MgPdCu4 (F-43m, cubic) | r²SCAN | field gradient Vzz (Mg): 0.00 ×10²¹ V/m² | field gradient Vzz (Pd): 0.00 ×10²¹ V/m² | field gradient Vzz (Cu): -3.32 ×10²¹ V/m² | field gradient's asymmetry (Cu): 0.00 | quadrupole coupling size (Cu): 17.6 MHz | highest NQR line (Cu): 8.82 MHz
Li2Sr3Tl (P-3m1, trigonal) | r²SCAN | field gradient Vzz (Tl): 5.25 ×10²¹ V/m² | field gradient's asymmetry (Tl): 0.00
MgCN2 (Pnma) | r²SCAN | field gradient Vzz (Mg): -0.39 ×10²¹ V/m² | field gradient's asymmetry (Mg): 0.67 | quadrupole coupling size (Mg): 1.90 MHz | highest NQR line (Mg): 0.530 MHz | field gradient Vzz (C): -4.51 ×10²¹ V/m² | field gradient's asymmetry (C): 0.02
Ba2CeThO6 (P21/c) | r²SCAN | field gradient Vzz (Ba): -8.80 ×10²¹ V/m² | field gradient's asymmetry (Ba): 0.08 | quadrupole coupling size (Ba): 50.2 MHz | highest NQR line (Ba): 25.1 MHz | field gradient Vzz (Ce): 3.54 ×10²¹ V/m² | field gradient's asymmetry (Ce): 0.78
Y2CoNiGe4 (Amm2, orthorhombic) | r²SCAN | field gradient Vzz (Co): -0.40 ×10²¹ V/m² | field gradient's asymmetry (Co): 0.78 | quadrupole coupling size (Co): 4.05 MHz | highest NQR line (Co): 0.810 MHz | field gradient Vzz (Ni): -1.22 ×10²¹ V/m² | field gradient's asymmetry (Ni): 0.13
YRhTeO6 (P-31c) | r²SCAN | field gradient Vzz (O): -11.2 ×10²¹ V/m² | field gradient's asymmetry (O): 0.68 | quadrupole coupling size (O): 6.93 MHz | highest NQR line (O): 1.93 MHz
YTi2Ge2 (I4/mmm, tetragonal) | r²SCAN | field gradient Vzz (Y): -6.23 ×10²¹ V/m² | field gradient's asymmetry (Y): 0.00 | field gradient Vzz (Ti): 0.29 ×10²¹ V/m² | field gradient's asymmetry (Ti): 0.00 | quadrupole coupling size (Ti): 1.72 MHz | highest NQR line (Ti): 0.368 MHz
ScIr4CuGa2 (P4/mmm, tetragonal) | r²SCAN | field gradient Vzz (Sc): -0.31 ×10²¹ V/m² | field gradient's asymmetry (Sc): 0.00 | quadrupole coupling size (Sc): 1.64 MHz | highest NQR line (Sc): 0.352 MHz | field gradient Vzz (Cu): 0.81 ×10²¹ V/m² | field gradient's asymmetry (Cu): 0.00
Ba2Mg3Zn4 (Cmce) | r²SCAN | field gradient Vzz (Ba): 2.08 ×10²¹ V/m² | field gradient's asymmetry (Ba): 0.61 | quadrupole coupling size (Ba): 11.9 MHz | highest NQR line (Ba): 6.29 MHz
Ca2CuAu4Si3 (P-4m2, tetragonal) | r²SCAN | field gradient Vzz (Ca): 0.44 ×10²¹ V/m² | field gradient's asymmetry (Ca): 0.42 | quadrupole coupling size (Ca): 0.431 MHz | highest NQR line (Ca): 0.091 MHz | field gradient Vzz (Cu): 3.00 ×10²¹ V/m² | field gradient's asymmetry (Cu): 0.00
Cr(NH3)4(OH)Cl2·2H2O (P-1, triclinic) | r²SCAN+U+rVV10 | field gradient Vzz (Cr): 0.60 ×10²¹ V/m² | field gradient's asymmetry (Cr): 0.86 | quadrupole coupling size (Cr): 2.18 MHz | highest NQR line (Cr): 1.22 MHz
CsCdMoF6 (Imma) | r²SCAN+U | field gradient Vzz (Cs): -0.034 ×10²¹ V/m² | field gradient's asymmetry (Cs): 0.59 | quadrupole coupling size (Cs): 0.0028 MHz | highest NQR line (Cs): 0.0006 MHz | field gradient Vzz (Cd): -6.65 ×10²¹ V/m² | field gradient's asymmetry (Cd): 0.99
La3Pd2Ag9 (Immm) | r²SCAN | field gradient Vzz (Pd): 5.89 ×10²¹ V/m² | field gradient's asymmetry (Pd): 0.85 | quadrupole coupling size (Pd): 94.0 MHz | highest NQR line (Pd): 25.5 MHz
CsNaPuF6 (P-31c, trigonal) | r²SCAN+U | field gradient Vzz (Cs): -4.03 ×10²¹ V/m² | field gradient's asymmetry (Cs): 0.50 | quadrupole coupling size (Cs): 0.334 MHz | highest NQR line (Cs): 0.070 MHz | field gradient Vzz (Na): -0.28 ×10²¹ V/m² | field gradient's asymmetry (Na): 0.89
Ca3Cu3Ga (C2/m, monoclinic) | r²SCAN | field gradient Vzz (Ga): 4.56 ×10²¹ V/m² | field gradient's asymmetry (Ga): 0.03 | quadrupole coupling size (Ga): 18.8 MHz | highest NQR line (Ga): 9.42 MHz
TlSbF4 (P21/c) | r²SCAN | field gradient Vzz (Tl): -4.84 ×10²¹ V/m² | field gradient's asymmetry (Tl): 0.12 | field gradient Vzz (Sb): -33.0 ×10²¹ V/m² | field gradient's asymmetry (Sb): 0.14 | quadrupole coupling size (Sb): 434 MHz | highest NQR line (Sb): 130 MHz
RbGa3P6O20 (C2221, orthorhombic) | r²SCAN | field gradient Vzz (Rb): -3.78 ×10²¹ V/m² | field gradient's asymmetry (Rb): 0.46 | quadrupole coupling size (Rb): 12.2 MHz | highest NQR line (Rb): 6.32 MHz
ordered RbSe0.5S1.5 (C2/c, monoclinic) | r²SCAN+rVV10 | field gradient Vzz (Rb): -1.28 ×10²¹ V/m² | field gradient's asymmetry (Rb): 0.74 | quadrupole coupling size (Rb): 4.13 MHz | highest NQR line (Rb): 2.25 MHz | field gradient Vzz (Se): -67.4 ×10²¹ V/m² | field gradient's asymmetry (Se): 0.26
AgIn (P21/m, monoclinic) | r²SCAN | field gradient Vzz (Ag): 5.54 ×10²¹ V/m² | field gradient's asymmetry (Ag): 0.03 | field gradient Vzz (In): 3.77 ×10²¹ V/m² | field gradient's asymmetry (In): 0.72 | quadrupole coupling size (In): 70.3 MHz | highest NQR line (In): 11.2 MHz
C9H8F7NSi (P-1) | r²SCAN+rVV10 | field gradient Vzz (N): -11.7 ×10²¹ V/m² | field gradient's asymmetry (N): 0.12 | quadrupole coupling size (N): 5.78 MHz | highest NQR line (N): 4.52 MHz | field gradient Vzz (Si): -5.90 ×10²¹ V/m² | field gradient's asymmetry (Si): 0.60
Cs3ZnH5 (I4/mcm, tetragonal) | r²SCAN | field gradient Vzz (Zn): -0.71 ×10²¹ V/m² | field gradient's asymmetry (Zn): 0.00 | quadrupole coupling size (Zn): 2.10 MHz | highest NQR line (Zn): 0.629 MHz
CeTh2N4 (Pbam, orthorhombic) | r²SCAN | field gradient Vzz (Ce): 21.2 ×10²¹ V/m² | field gradient's asymmetry (Ce): 0.21 | field gradient Vzz (Th): -31.7 ×10²¹ V/m² | field gradient's asymmetry (Th): 0.57 | quadrupole coupling size (Th): 2381 MHz | highest NQR line (Th): 676 MHz
NpRu2RhB2 (Cmmm) | r²SCAN | field gradient Vzz (B): 0.25 ×10²¹ V/m² | field gradient's asymmetry (B): 0.67 | quadrupole coupling size (B): 0.246 MHz | highest NQR line (B): 0.132 MHz
Y3Mg3RhAu2 (P-62m, hexagonal) | r²SCAN | field gradient Vzz (Y): -1.94 ×10²¹ V/m² | field gradient Vzz (Mg): 0.79 ×10²¹ V/m² | field gradient's asymmetry (Mg): 0.38 | quadrupole coupling size (Mg): 3.82 MHz | highest NQR line (Mg): 1.12 MHz
La2Ni4Ge3Sb (P-4m2, tetragonal) | r²SCAN | field gradient Vzz (La): 4.59 ×10²¹ V/m² | field gradient's asymmetry (La): 0.30 | quadrupole coupling size (La): 22.9 MHz | highest NQR line (La): 4.86 MHz | field gradient Vzz (Sb): -20.2 ×10²¹ V/m² | field gradient's asymmetry (Sb): 0.00
Ca3Hf2ZrN6 (C2/m, monoclinic) | r²SCAN | field gradient Vzz (Hf): 6.77 ×10²¹ V/m² | field gradient's asymmetry (Hf): 0.00 | quadrupole coupling size (Hf): 552 MHz | highest NQR line (Hf): 118 MHz | field gradient Vzz (Zr): 3.36 ×10²¹ V/m² | field gradient's asymmetry (Zr): 0.01
SrLaCuSe2S (Cmcm, orthorhombic) | r²SCAN+rVV10 | field gradient Vzz (Sr): -2.96 ×10²¹ V/m² | field gradient's asymmetry (Sr): 0.75 | quadrupole coupling size (Sr): 21.8 MHz | highest NQR line (Sr): 3.47 MHz | field gradient Vzz (La): -3.13 ×10²¹ V/m² | field gradient's asymmetry (La): 0.65
MgHf2Co2Ir2Al (P-4m2, tetragonal) | r²SCAN | field gradient Vzz (Mg): -0.09 ×10²¹ V/m² | field gradient's asymmetry (Mg): 0.69 | quadrupole coupling size (Mg): 0.431 MHz | highest NQR line (Mg): 0.120 MHz | field gradient Vzz (Co): 0.38 ×10²¹ V/m²
HfNbMo4 (Cmmm, orthorhombic) | r²SCAN | field gradient Vzz (Hf): -3.10 ×10²¹ V/m² | field gradient's asymmetry (Hf): 0.86 | quadrupole coupling size (Hf): 253 MHz | highest NQR line (Hf): 49.9 MHz | field gradient Vzz (Nb): 0.59 ×10²¹ V/m² | field gradient's asymmetry (Nb): 0.48
ordered SrMg0.5Zn1.5 (Imm2, orthorhombic) | r²SCAN | field gradient Vzz (Mg): 1.77 ×10²¹ V/m² | field gradient's asymmetry (Mg): 0.34 | quadrupole coupling size (Mg): 8.49 MHz | highest NQR line (Mg): 2.49 MHz
EuMg3Ge3 (Cmcm) | r²SCAN | field gradient Vzz (Eu): -1.17 ×10²¹ V/m² | field gradient's asymmetry (Eu): 0.66 | quadrupole coupling size (Eu): 25.7 MHz | highest NQR line (Eu): 7.18 MHz
MoCrB2 (I-4m2, tetragonal) | r²SCAN | field gradient Vzz (Mo): 1.69 ×10²¹ V/m² | field gradient's asymmetry (Mo): 0.95 | quadrupole coupling size (Mo): 0.900 MHz | highest NQR line (Mo): 0.240 MHz | field gradient Vzz (Cr): -2.65 ×10²¹ V/m² | field gradient's asymmetry (Cr): 0.50